{"compound": "PdPtYLa", "space_group": "Amm2", "method": "PET-MAD-S 1.6 (machine-learned potential)", "Hill-averaged shear modulus GH [GPa]": 21.89, "E_Hill [GPa]": 59.61, "Poisson's ratio (Hill)": 0.361, "speed of sound (longitudinal, polycrystalline) [km/s]": 3.296, "polycrystalline shear wave velocity [km/s]": 1.535, "Debye temperature from elastic wave velocities [K]": 179.3}
{"compound": "AgGa5Se8", "space_group": "P-42m", "method": "r²SCAN+rVV10", "Ag root mean square displacement (1D RMSD) at 298 K [Å]": 0.160, "Ga root mean square displacement (1D RMSD) at 298 K [Å]": 0.106, "Se root mean square displacement (1D RMSD) at 298 K [Å]": 0.107}
{"compound": "PuCl2F2", "space_group": "Cmmm", "method": "r²SCAN+rVV10 shifted to the HSE06 gap", "refractive index na at 589 nm": 1.78, "RI at 589 nm (along b)": 1.78, "refractive index for 589 nm light polarised parallel to the c-axis": 1.99}
{"compound": "AlCdSbTe", "space_group": "R3m", "system": "Al-site vacancy", "method": "r²SCAN+rVV10 with HSE06 band edges", "remark": "further charges may be stable", "number of singly occupied orbitals in the +1 charge state": 0.00, "number of singly occupied orbitals in the -2 charge state": 1, "number of singly occupied orbitals in the -3 charge state": 0.00}
{"compound": "Ca2CuN2", "space_group": "I4/mmm", "method": "r²SCAN", "PDOS(EF) of calcium 3d orbitals per eV per atom of Ca": 0.19, "PDOS(EF) of copper 3d orbitals per eV per atom of Cu": 0.61, "PDOS(EF) of nitrogen 2p orbitals per eV per atom of N": 0.78}
{"compound": "Al2Au5Cu5", "space_group": "C2/m", "method": "r²SCAN", "zz component of the Al electric-field-gradient tensor in its principal axis system [×10²¹ V/m²]": -0.78, "quadrupole asymmetry parameter for aluminum": 0.53, "size of the Al NMR quadrupolar coupling CQ [MHz]": 2.75, "max. NQR freq. (Al) [MHz]": 0.786}
{"compound": "HgTe6", "space_group": "C2", "method": "r²SCAN", "formation energy [eV atom⁻¹]": -0.04}
{"compound": "SnAlCsF6", "space_group": "Cm", "method": "r²SCAN", "electron effective mass along the c axis [m0]": 0.77, "effective electron mass in the b direction [m0]": 1.1, "effective electron mass in the a direction [m0]": 1.2}
{"compound": "alpha-quartz SiO2", "space_group": "P3221", "system": "interstitial H next to interstitial H", "method": "HSE06", "remark": "the host may rearrange around H_i–H_i(-2)", "transition level ε(2-/0) measured from the VBM [eV]": 7.29, "transition level ε(2-/0) measured down from the CBM [eV]": 0.49}
{"compound": "PdGeSe4", "space_group": "P2/m", "method": "HSE06", "calculated smallest valence-to-conduction band separation at the same k-point [eV]": 0.68, "calculated Eg (with SOC) [eV]": 0.13, "calculated lowest direct energy gap with spin–orbit effects [eV]": 0.68}
{"compound": "InGaAs2", "space_group": "P3m1", "system": "1 + 1 superlattice", "method": "r²SCAN", "bulk elastic modulus [GPa]": 62}
{"compound": "U2O2Cl5", "space_group": "Cmmm", "method": "r²SCAN+U", "bulk elastic modulus [GPa]": 48}
{"compound": "rock-salt scandium monoselenide", "space_group": "Fm-3m", "system": "Ge-for-Sc substitution, 1 in 16", "method": "r²SCAN", "near-Fermi-level density of states (DOS, window half-width ≈ 0.4 eV) [states/eV per atom]": 0.590}
{"compound": "TiTlLiO3", "space_group": "Cmcm", "method": "r²SCAN", "energy above the ground-state hull [meV atom⁻¹]": 67, "cohesive energy (E_coh) [eV atom⁻¹]": 5.22, "density [g/cc]": 6.49, "SOC-corrected formation energy [eV atom⁻¹]": -2.380}
{"compound": "La3O5", "space_group": "P63/mcm", "method": "r²SCAN", "density [g/cc]": 6.90, "formation energy with respect to competing phases [meV atom⁻¹]": 149, "cohesive energy (E_coh) [eV atom⁻¹]": 6.58}
{"compound": "TaHgCsCl6", "space_group": "P312", "method": "r²SCAN+rVV10", "zz component of the Cl electric-field-gradient tensor in its principal axis system [×10²¹ V/m²]": 8.45, "quadrupole asymmetry parameter for chlorine": 0.27, "size of the Cl NMR quadrupolar coupling CQ [MHz]": 16.7, "max. NQR freq. (Cl) [MHz]": 8.44}
{"compound": "P63/mmc Cd(0001) on P63mc CdSe(0001)A", "method": "r²SCAN+rVV10", "remark": "this method failed a lab check: work of separation", "work of separation [J m-2]": 0.53}
{"compound": "HgBiF5", "space_group": "C2/c", "method": "r²SCAN", "zz component of the Bi electric-field-gradient tensor in its principal axis system [×10²¹ V/m²]": -12.9, "size of the Bi NMR quadrupolar coupling CQ [MHz]": 131, "max. NQR freq. (Bi) [MHz]": 21.7}
{"compound": "Zn4ScCa", "space_group": "Pmmm", "system": "+2% biaxial strain in the (001) plane", "method": "HSE06", "lowest zone-center optical phonon frequency (negative if imaginary) [cm-1]": 79.45}
{"compound": "ZrBa2S4", "space_group": "I4/mmm", "system": "(001) face, top layer S, then Ba", "method": "r²SCAN+rVV10", "average surface stress (fxx + fyy)/2 (positive in tension) [N/m]": 0.6}
{"compound": "Tl2TiB2O6", "space_group": "R-3m", "method": "r²SCAN+rVV10", "energy above the ground-state hull [meV atom⁻¹]": 13, "cohesive energy (E_coh) [eV atom⁻¹]": 5.93, "density [g/cc]": 6.59, "SOC-corrected formation energy [eV atom⁻¹]": -2.323}
{"compound": "K2ZnSi2O6", "space_group": "C2221", "system": "electrons", "method": "HSE06 + SOC", "(PF/τ)_max (300 K) [×10¹⁰ W/(m K² s)]": 2.8, "(PF/τ)_max (600 K) [×10¹⁰ W/(m K² s)]": 7.8, "(PF/τ)_max (900 K) [×10¹⁰ W/(m K² s)]": 15}
{"compound": "In5LiP4Te2", "space_group": "R3m", "method": "r²SCAN", "shear modulus of elasticity [GPa]": 15, "Young's modulus [GPa]": 40}
{"compound": "Ca2Pd2ZnGa", "space_group": "Ibam", "method": "r²SCAN", "zz component of the Ga electric-field-gradient tensor in its principal axis system [×10²¹ V/m²]": -3.23, "quadrupole asymmetry parameter for gallium": 0.05, "size of the Ga NMR quadrupolar coupling CQ [MHz]": 13.4, "max. NQR freq. (Ga) [MHz]": 6.69}
{"compound": "CaGe5Br12", "space_group": "C2/m", "method": "r²SCAN+rVV10", "average net Bader charge per Ca atom [e]": 1.54, "average net Bader charge per Ge atom [e]": 1.00, "average net Bader charge per Br atom [e]": -0.54}
{"compound": "PtBaGe2", "space_group": "R-3m", "method": "PBEsol", "average volume per atom [Å³ per atom]": 23.0}
{"compound": "MgBa2TeS2", "space_group": "Pnma", "method": "r²SCAN", "calculated smallest valence-to-conduction band separation at the same k-point [eV]": 2.10}
{"compound": "CuVO4", "space_group": "Imma", "method": "r²SCAN+rVV10", "average Cu vibrational frequency ωav [cm-1]": 273, "average V vibrational frequency ωav [cm-1]": 341, "average O vibrational frequency ωav [cm-1]": 460}
{"compound": "CdI2-type silicon disulfide", "system": "Zn in an interstitial position", "method": "the study of a defect (r²SCAN+rVV10, against HSE06's band edges)", "defect formation energy for a midgap Fermi level, minimized over the allowed atomic chemical potentials [eV]": 0.50, "interstitial E_f at EF = Eg/2 (elemental chemical potential) [eV]": -0.61}
{"compound": "TiRaSi3O9", "space_group": "P-6c2", "method": "r²SCAN", "zz component of the Ra electric-field-gradient tensor in its principal axis system [×10²¹ V/m²]": 35.8, "quadrupole asymmetry parameter for radium": 0.00, "zz component of the Ti electric-field-gradient tensor in its principal axis system [×10²¹ V/m²]": -0.68, "quadrupole asymmetry parameter for titanium": 0.00, "size of the Ti NMR quadrupolar coupling CQ [MHz]": 4.04, "max. NQR freq. (Ti) [MHz]": 0.867}
{"compound": "BaGe2Br6", "space_group": "C2/m", "method": "r²SCAN+rVV10", "energy above the ground-state hull [meV atom⁻¹]": 46, "cohesive energy (E_coh) [eV atom⁻¹]": 3.32, "density [g/cc]": 4.19}
{"compound": "Bi4Rh4TiHf3", "space_group": "P-43m", "method": "PET-OMat-S (machine-learned potential)", "lowest zone-center optical phonon frequency (negative if imaginary) [cm-1]": 62.21}